Calculated properties

Compound; Symmetry; Functional; S_vib(50 K) [J/(mol K)]; S_vib(100 K) [J/(mol K)]; S_vib(200 K) [J/(mol K)]; S_vib(298 K) [J/(mol K)]; S_vib(600 K) [J/(mol K)]; S_vib(1000 K) [J/(mol K)]
monoclinic MgMnMo2N4; #13; DFT (r2SCAN); 3.2; 19.2; 68.0; 116.8; 232.0; 328.0